* Hg₃Sr (space group No. 194): r2SCAN resistivity ρ_a at T = 300 K 47 μΩ cm, resistivity parallel to c at 300 K 31 μΩ cm
* CaRhSn₂ (space group No. 63): r2SCAN resistivity ρ_a at T = 300 K 15 μΩ cm, electrical resistivity along the b axis at 300 K 27 μΩ cm, resistivity parallel to c at 300 K 21 μΩ cm
* Nb₂Te (space group No. 129): r2SCAN resistivity ρ_a at T = 300 K 130 μΩ cm, resistivity parallel to c at 300 K 540 μΩ cm
* Mn₆Sn₆Y (space group No. 191): PBEsol resistivity ρ_a at T = 300 K 40 μΩ cm, resistivity parallel to c at 300 K 10 μΩ cm
* SnYZn (space group No. 194): r2SCAN resistivity ρ_a at T = 300 K 26 μΩ cm, resistivity parallel to c at 300 K 61 μΩ cm
* Pt₂Te₃ (space group No. 166): r2SCAN resistivity ρ_a at T = 300 K 20 μΩ cm, resistivity parallel to c at 300 K 75 μΩ cm
* AgCu₃ (space group No. 51): r2SCAN resistivity ρ_a at T = 300 K 2.3 μΩ cm, electrical resistivity along the b axis at 300 K 2.2 μΩ cm, resistivity parallel to c at 300 K 2.5 μΩ cm
* IrNiTiZn (space group No. 119): PBEsol with spin–orbit coupling resistivity ρ_a at T = 300 K 51 μΩ cm, resistivity parallel to c at 300 K 5.0 μΩ cm
* YAuSn (space group P63mc): PBEsol with spin–orbit coupling resistivity ρ_a at T = 300 K 37 μΩ cm, resistivity parallel to c at 300 K 100 μΩ cm
* Pt2CuIn (space group P4/mmm): r2SCAN resistivity ρ_a at T = 300 K 9.0 μΩ cm, resistivity parallel to c at 300 K 5.2 μΩ cm
* CrTe₂Tl (space group No. 164): PBEsol resistivity ρ_a at T = 300 K 120 μΩ cm, resistivity parallel to c at 300 K 320 μΩ cm
* GeSi₇Ti₄ (space group No. 24): r2SCAN resistivity ρ_a at T = 300 K 14 μΩ cm, electrical resistivity along the b axis at 300 K 15 μΩ cm, resistivity parallel to c at 300 K 13 μΩ cm
* Sr2MgAu4Al3 (space group P-4m2): r2SCAN resistivity ρ_a at T = 300 K 30 μΩ cm, resistivity parallel to c at 300 K 47 μΩ cm
* BaSc2Sb2O (space group P4/mmm): PBEsol with spin–orbit coupling resistivity ρ_a at T = 300 K 81 μΩ cm, resistivity parallel to c at 300 K 29 μΩ cm
* N₅Ta₄ (space group No. 87): PBEsol with spin–orbit coupling resistivity ρ_a at T = 300 K 70 μΩ cm, resistivity parallel to c at 300 K 19 μΩ cm